Computed values

| Compound | Space group | Case | Theory | Mean electron effective mass [m_e] |
|---|---|---|---|---|
| K2In2Sb2O | C2/m, #12 | - | r²SCAN+rVV10 | 0.26 |
| HgGa2Se2Te2 | C2, #5 | - | r²SCAN+rVV10 | 0.18 |
| C13H16Ru | P2_12_12_1, #19 | under 4 GPa pressure | HISS | 3.20 |
| Mg6HfO8 | Fm-3m, #225 | - | DFT-r2SCAN | 0.38 |
| HgMn(SCN)4 | I-4, #82 | - | DFT-r2SCAN | 3.00 |
| Rb3LiNp2S6 | C2/m | - | r²SCAN+rVV10 | 11.00 |
| VSb2F8 | C2/c, #15 | - | r²SCAN+U | 1.40 |
| InSbS3 | Pnma | - | r²SCAN+rVV10 | 0.45 |
| CdBeSSe | R3m, #160 | - | DFT-PBEsol | 0.17 |
| LaBi4Fe5O15 | P1, #1 | - | r²SCAN+U | 5.90 |
| NaP4N7 | Pmn2_1, #31 | - | DFT-r2SCAN | 1.30 |
| NaAs2S3 | Cm | - | r²SCAN+rVV10 | 0.86 |
| Na3LuCl6 | R3, #146 | - | DFT-HSE06 | 0.41 |
| double perovskite barium manganese tungstate | Fm-3m, #225 | - | r²SCAN+U | 1.60 |
| In5AlCl8 | F-43m, #216 | - | r²SCAN+rVV10 | 1.50 |
| C15H17N5S2 | P-1, #2 | - | r²SCAN+rVV10 | 10.00 |
| davemaoite (calcium metasilicate) | Pm-3m, #221 | - | DFT-r2SCAN | 0.39 |
| MgGe2S2Se | Immm | - | DFT-PBEsol | 0.17 |
| AcCoIO6 | P312, #149 | - | DFT-r2SCAN | 1.70 |
| K4Pa3NbO12 | Im-3m | - | DFT-r2SCAN | 11.00 |
| SrAsH | R3m, #160 | - | DFT-r2SCAN | 0.39 |
| MgZrIrAl | F-43m, #216 | - | DFT (LDA) | 1.20 |
| TiMnRhGe | F-43m, #216 | - | DFT-HSE06 | 3.57 |
| CsSi(P2O7)F | P2_1, #4 | - | DFT-r2SCAN | 0.54 |